Computed values

[vdW-DF2] antifluorite diberyllium boride (No. 225): compression modulus = 144 GPa [observed: bulk modulus 152 GPa (ceramic, contains BeO and BeB2 impurities, some porosity)]
[r2SCAN+U+rVV10] CsRb2WCl8 (No. 2): valence-band separation E_v1 − E_v2 within the VBM spin channel = 0.00 eV